First-principles data

r2SCAN meta-GGA gives SrAgGa₃ (I4mm, no. 107) a unit cell volume of 212.8 Å³ and a number of formula units Z of 2.

HSE06+D3 predicts that CoThCl₆ (Pnna, no. 52) has a unit cell volume (32 atoms) of 941.4 Å³.

r2SCAN+rVV10 gives B1 LaP a unit cell volume of 221.4 Å³ and a number of atoms in the cell of 8.

PET-MAD-S 1.6+D3(BJ) (machine-learned potential) predicts that BiAsTe₂S (P2/m, no. 10) has a unit cell volume (10 atoms) of 291.1 Å³.

MACE-MPA-0 (machine-learned potential) gives chalcopyrite BeSiN₂ (I4̄2d, no. 122) a unit cell volume (Z = 4) of 135.4 Å³.

r2SCAN meta-GGA gives CoRh₂In (Fm3̄m, no. 225) a unit cell volume (16 atoms) of 234.6 Å³ and a volume per atom of 14.66 Å³.

r2SCAN+U gives TiV2O4 (Cm) a unit cell volume of 310.0 Å³ and a number of formula units Z of 4.

SevenNet-l3i5+D3(BJ) (machine-learned potential) gives BaCaBiF (P4/nmm) a unit cell volume of 251.2 Å³ and a number of formula units Z of 2.

DFT-LDA predicts that HfMnGa (I4mm, no. 107) has a unit cell volume of 87.65 Å³ and a number of atoms in the cell of 6.

HSE06 hybrid DFT predicts that HfTi2PdNi3P4 (Pm) has a unit cell volume of 154.7 Å³, a number of formula units Z of 1 and a volume per atom of 14.06 Å³.

OFR2 gives Ti₂VBi (P4/mmm, no. 123) a unit cell volume (4 atoms) of 69.79 Å³ and a volume per atom of 17.45 Å³.

PET-OMat-S (machine-learned potential) predicts that WCo₂Al (P4/mmm, no. 123) has a unit cell volume of 50.97 Å³ and a number of formula units Z of 1.